Calculated properties

r²SCAN gives Pt3Si5Zn in C2/c an elastic constant C44 of 41.9 GPa, an elastic constant C55 of 24.5 GPa, an elastic constant C66 of 42.8 GPa, an elastic constant C15 of 12.4 GPa, an elastic constant C25 of -2.4 GPa and an elastic constant C35 of -11.2 GPa.